* Na2Pb3ThS6 (space group C2/m): r2SCAN+rVV10 field gradient Vzz (Na) -0.199 ×10²¹ V/m², field gradient's asymmetry (Na) 0.52, quadrupole coupling size (Na) 0.499 MHz, highest NQR line (Na) 0.261 MHz, field gradient Vzz (Th) 7.46 ×10²¹ V/m², field gradient's asymmetry (Th) 0.87
* Y4Rh2Cu (space group R-3m): r²SCAN volume 22.8 Å³ per atom